{"compound": "HgCdTe2", "space_group": "P3m1", "system": "mercury vacancy", "method": "r²SCAN+rVV10 with HSE06 band edges", "remark": "further charges may be stable", "transition level above valence band (0/-2) [eV]": 0.27, "transition level below conduction band (0/-2) [eV]": 0.34}
{"compound": "sulvanite Cu3VS4", "system": "vanadium vacancy", "method": "HSE", "remark": "further charges may be stable", "transition level above valence band (0/-1) [eV]": 0.75, "transition level below conduction band (0/-1) [eV]": 1.28, "transition level above valence band (-1/-2) [eV]": 1.53, "transition level below conduction band (-1/-2) [eV]": 0.51}
{"compound": "zircon (ZrSiO4)", "system": "fluorine atom occupying an oxygen lattice site", "method": "r²SCAN with HSE06 band edges", "transition level above valence band (+1/0) [eV]": 5.27, "transition level below conduction band (+1/0) [eV]": 1.17}
{"compound": "stibnite Sb2S3", "space_group": "Pnma", "system": "S on Sb's site, site 4c at 0.03 0.25 0.17", "method": "r²SCAN+rVV10 with HSE06 band edges", "remark": "further charges may be stable", "transition level above valence band (+1/-1) [eV]": 0.58, "transition level below conduction band (+1/-1) [eV]": 1.24}
{"compound": "orthorhombic dicalcium germanide", "system": "lanthanum atom occupying a calcium lattice site, Wyckoff 4c, x = 0.02, y = 0.25, z = 0.18", "method": "HSE", "transition level above valence band (+1/0) [eV]": 0.74, "transition level below conduction band (+1/0) [eV]": 0.00}
{"compound": "hafnium orthosilicate (HfSiO4)", "space_group": "I41/amd", "system": "phosphorus atom occupying a silicon lattice site paired with a boron atom occupying a silicon lattice site", "method": "r²SCAN", "transition level above valence band (+2/+1) [eV]": -0.34, "transition level above valence band (+1/0) [eV]": 0.26, "transition level above valence band (0/-2) [eV]": 5.12}
{"compound": "CsAgHfTe3", "space_group": "P21/m", "system": "hafnium antisite on the silver site", "method": "r²SCAN+rVV10 with HSE06 band edges", "transition level above valence band (+2/+1) [eV]": 0.17, "transition level below conduction band (+2/+1) [eV]": 0.60, "transition level above valence band (+1/0) [eV]": 0.68, "transition level below conduction band (+1/0) [eV]": 0.09}
{"compound": "disilicon dinitride oxide (Si2N2O)", "space_group": "Cmc21", "system": "aluminum atom occupying a silicon lattice site", "method": "PBE0", "transition level above valence band (+1/0) [eV]": 0.43, "transition level above valence band (0/-1) [eV]": 1.16}
{"compound": "ferroelectric orthorhombic hafnium dioxide", "system": "lanthanum atom occupying a hafnium lattice site paired with a fluorine atom occupying an oxygen lattice site", "method": "HSE", "transition level above valence band (+1/0) [eV]": 0.60, "transition level below conduction band (+1/0) [eV]": 5.48, "transition level above valence band (0/-2) [eV]": 5.53, "transition level below conduction band (0/-2) [eV]": 0.56}
{"compound": "TlVO(SO4)2", "space_group": "P212121", "system": "interstitial Tl", "method": "r²SCAN with HSE06 band edges", "remark": "further charges may be stable", "transition level above valence band (+1/0) [eV]": 1.88, "transition level below conduction band (+1/0) [eV]": 0.83}
{"compound": "orthorhombic lanthanum scandate", "space_group": "Pnma", "system": "scandium antisite on the lanthanum site", "method": "HSE", "transition level above valence band (+2/0) [eV]": 0.63, "transition level below conduction band (+2/0) [eV]": 5.21, "transition level above valence band (0/-1) [eV]": 5.41, "transition level below conduction band (0/-1) [eV]": 0.43}
{"compound": "hexagonal gallium(III) nitride", "system": "sulfur atom occupying a nitrogen lattice site paired with a cadmium atom occupying a gallium lattice site", "method": "HSE", "transition level above valence band (+1/0) [eV]": 0.05, "transition level below conduction band (+1/0) [eV]": 3.15}
{"compound": "Ag2BeSnS4", "space_group": "I-4", "system": "beryllium vacancy", "method": "HSE", "remark": "further charges may be stable", "transition level above valence band (0/-2) [eV]": 0.97, "transition level below conduction band (0/-2) [eV]": 1.11}
{"compound": "Mg3HgS4", "space_group": "P-43m", "system": "interstitial hydrogen", "method": "DD-RSH-CAM", "transition level above valence band (+1/-1) [eV]": 3.05, "transition level below conduction band (+1/-1) [eV]": 0.76}
{"compound": "RbLiHfS3", "space_group": "Cmcm", "system": "interstitial S", "method": "r²SCAN with HSE06 band edges", "transition level above valence band (+2/+1) [eV]": 0.05, "transition level below conduction band (+2/+1) [eV]": 2.47, "transition level above valence band (-1/-2) [eV]": 2.45, "transition level below conduction band (-1/-2) [eV]": 0.06}
{"compound": "MgO", "space_group": "Fm-3m", "system": "N on O's site", "method": "HSE", "remark": "N_O(+4) may not be converged", "transition level above valence band (+4/+3) [eV]": 0.21, "transition level below conduction band (+4/+3) [eV]": 6.33}